As$_5$La$_9$O$_5$ (P4/n), (001) surface by RPBE => adsorption energy of N by RPBE -0.14 eV
Ba$_4$InO (Cmcm), (010) surface by RPBE => adsorption energy of N by RPBE -0.13 eV
C$_2$CePa (R-3m), (10-14) surface by RPBE => adsorption energy of N by RPBE -1.51 eV